DFT results

triclinic FeHfF6 (P-1) by r2SCAN => unit cell volume (8 atoms) 120.8 Å³
tetragonal Au2CuPbSe4 (I-42m) by HSE06 => unit cell volume (16 atoms) 413.8 Å³
orthorhombic W2MoN3 (Imm2) by PBEsol => unit cell volume (Z = 4) 241.1 Å³
Cd2PbS3 (P-3m1) by PBEsol => unit cell volume 128.5 Å³, number of formula units Z 1
tetragonal TiZnIr2 (P4/mmm) by LDA => unit cell volume (4 atoms) 54.11 Å³
UMnAl2 (Cmcm) by r2SCAN => unit cell volume 275.2 Å³, number of formula units Z 4
Sn8Sb4Br3Cl (R-3m) by LDA => unit cell volume (hexagonal axes) 1408 Å³, number of formula units Z 3, volume per atom 29.34 Å³
cubic Zn2V2O7 (zinc pyrovanadate) (Fd-3m) by r2SCAN => unit cell volume (Z = 8) 901.1 Å³